Simulation summary

cubic Ni4FeHf (space group F-43m) was studied in r2SCAN, where its mass density equals 10.5 g/cm3. Within r2SCAN, rhombohedral LuLa3O6 (space group R-3) is found to have a mass density of 6.64 g/cm3, an energy relative to competing phases of 9 meV per atom and an E_coh per atom of 7.04 eV per atom. Within r2SCAN, tetragonal Ga2In2Zn (space group P4/mbm) is found to have a mass density of 6.75 g/cm3. rammelsbergite (NiAs2) (space group Pnnm) was studied in r2SCAN, where its mass density equals 7.10 g/cm3, its energy relative to competing phases equals -55 meV per atom, its E_coh per atom equals 3.74 eV per atom and its Fermi-level density of states equals 0.39 per eV per atom. Experimentally, it has a density of 7.091 g/cm³ (rammelsbergite, 300 K). Within r2SCAN, chalcopyrite ZnSiP2 (space group I-42d) is found to have a mass density of 3.41 g/cm3, an energy relative to competing phases of -156 meV per atom and an E_coh per atom of 3.63 eV per atom. In experiments on ZnSiP2 (I-42d), the density is 3.39 g/cm³ (X-ray). Within r2SCAN, hexagonal Rh3Fe2Nb (space group P-62m) is found to have a mass density of 10.22 g/cm3, an energy relative to competing phases of 207 meV per atom, an E_coh per atom of 5.53 eV per atom and a Fermi-level density of states of 0.72 per eV per atom. rhombohedral Cd3SnSSe3 (space group R3m) was studied in PBEsol, where its mass density equals 6.681 g/cm3, its average nearest-neighbour interatomic distance equals 2.797 Å, its a equals 3.997 Å, its lattice constant c equals 39.07 Å and its mean distance between the cadmium site and the 6 closest atoms equals 2.793 Å. rhombohedral Hf3CaC2N2 (space group R-3m) was studied in r2SCAN, where its mass density equals 10.22 g/cm3, its energy relative to competing phases equals 10 meV per atom, its E_coh per atom equals 7.19 eV per atom and its Fermi-level density of states equals 0.07 per eV per atom. Within r2SCAN+U+rVV10, cubic Mo2CaO4 (space group Fd-3m) is found to have a mass density of 5.19 g/cm3 and an energy relative to competing phases of 56 meV per atom. tetragonal AsCl5 (space group P4/nmm) was studied in r2SCAN+rVV10, where its mass density equals 2.41 g/cm3, its energy relative to competing phases equals 69 meV per atom and its E_coh per atom equals 2.21 eV per atom. melt-quenched amorphous La–Sc–O–N (40.1 at.% La, 2.1 at.% Sc, 46.8 at.% O and 11 at.% N) was studied in r2SCAN+rVV10 (remark: a learned potential made the glass), where its ρ equals 5.974 g/cm3, its Young's modulus (Y) equals 73.025 GPa, its ⟨CN_cation⟩ equals 5.756, its average nearest-neighbor bond length equals 2.442 Å and its energy of formation ΔEf equals -3.153 eV per atom. monoclinic Au3Sb4 (space group P2/m) (NSP calculation) was studied in r2SCAN+rVV10, where its mass density equals 10.20 g/cm3, its E_coh per atom equals 3.12 eV per atom and its Fermi-level density of states equals 0.426 per eV per atom.